crystal & space group & method & result \\
\hline
Sr$_2$NiSi$_2$ & C2/m, No. 12 & r2SCAN & bulk modulus 43 GPa \\
Pb$_3$I$_4$Br$_2$ & R-3m, No. 166 & r2SCAN+rVV10 & energy above the convex hull 16 meV per atom; cohesive energy 2.83 eV atom⁻¹; density ρ 5.96 g/cc; formation enthalpy with spin-orbit coupling -0.735 eV atom⁻¹ \\